First-principles data

r²SCAN predicts that tetragonal Ga3Co2V [P4/mmm] has a mean atoms-in-molecules (AIM) basin volume for V of 12.4 Å3, a mean atoms-in-molecules (AIM) basin volume for Co of 11.9 Å3 and a mean atoms-in-molecules (AIM) basin volume for Ga of 13.2 Å3. r²SCAN predicts that hexagonal InPdLa [P-62m] has a mean atoms-in-molecules (AIM) basin volume for La of 22.9 Å3, a mean atoms-in-molecules (AIM) basin volume for Pd of 25.2 Å3 and a mean atoms-in-molecules (AIM) basin volume for In of 24.6 Å3. r²SCAN predicts that cubic V4MnSe8 [F-43m] has a mean atoms-in-molecules (AIM) basin volume for Mn of 14.5 Å3, a mean atoms-in-molecules (AIM) basin volume for V of 10.3 Å3 and a mean atoms-in-molecules (AIM) basin volume for Se of 27.5 Å3. r²SCAN gives orthorhombic Zn5Au6Cu [Cmmm] a mean atoms-in-molecules (AIM) basin volume for Cu of 11.3 Å3, a mean atoms-in-molecules (AIM) basin volume for Au of 19.6 Å3 and a mean atoms-in-molecules (AIM) basin volume for Zn of 11.2 Å3.